First-principles data

Within r²SCAN+rVV10, HfTa₂Mn₃(110) (No. 123) (slab thickness = 6.5 Å) is found to have a work function of 4.66 eV.
The (001) surface of Ti2MnGa (P4/mmm) (ending in Ti over Mn) was studied in DFT-r2SCAN, where its work function equals 3.60 eV.
Within DFT-r2SCAN, Ni₅Al₃(221) (No. 65) (non-spin-polarized) is found to have a work function of 4.89 eV.
Within DFT-r2SCAN, BaAg₂In₅(011) (No. 71) (In termination above Ag) is found to have a work function of 4.30 eV.
Within DFT-r2SCAN, Sr₄Ti₄O₁₁(011) (No. 38) (a half-occupied layer of O termination above a half-occupied layer of O and Sr₂Ti₂O₂) is found to have a work function of 3.31 eV.
Within r²SCAN+rVV10, Ta₃Zn₂N(001) (No. 213) (slab thickness = 6.9 Å) is found to have a work function of 4.10 eV.
The (10-14) surface of LaScNiP2 (P-3m1) (no spin) was studied in DFT-r2SCAN, where its work function equals 3.30 eV.
Fe₆GeSi(101) (No. 123) (2 Fe termination above 2 Fe and GeSi) was studied in DFT-r2SCAN, where its work function equals 4.15 eV.
The (110) surface of Ti4FePd3 (P4/mmm) (4.0 Å film) was studied in DFT (LDA), where its work function equals 3.94 eV.
Within DFT-r2SCAN, MnGeTe₃(001) (No. 12) is found to have a work function of 5.10 eV.
Within DFT-r2SCAN, Ni₂ZrAl(110) (No. 225) (Ni₂ZrAl termination above Ni₂ZrAl) is found to have a work function of 3.86 eV.
CrPd₅As(101) (No. 123) (a half-occupied layer of Pd termination above Pd and Pd) was studied in DFT-r2SCAN, where its work function equals 4.57 eV.